Calculated properties

B2 ScRh (space group Pm-3m) / DFT (PBEsol) / unit cell volume (Z = 1): 32.38 Å³
Li$_{2}$Ge$_{2}$S$_{5}$ (space group Pmm2, #25) / r2SCAN+D4 / volume of the unit cell: 376.9 Å³ / number of atoms in the cell: 18 / volume per atom: 20.94 Å³
Ag8Rh7AsS16 (space group Cm) / r2SCANh / volume of the unit cell: 1247 Å³ / number of atoms in the cell: 64
calcium zirconium selenide (space group P2/m, #10) / DFT (r2SCAN) / unit cell volume: 565.6 Å³ / number of atoms in the cell: 20
Pt$_{2}$ZnAl (space group P4/mmm, #123) / DFT (r2SCAN) / volume of the unit cell: 57.04 Å³ / number of formula units Z: 1 / volume per atom: 14.26 Å³
Y$_{2}$HfZrZn$_{12}$ (space group P$\bar{6}$m2, #187) / DFT (r2SCAN) / unit cell volume: 270.8 Å³ / number of atoms in the cell: 16
Na$_{2}$TcF$_{6}$ (space group P$\bar{3}$m1, #164) / DFT (PBEsol) / unit cell volume (Z = 1): 112.8 Å³
cubic perovskite lead metastannate / MACE-MPA-0 (machine-learned potential) / unit cell volume: 69.93 Å³ / number of atoms in the cell: 5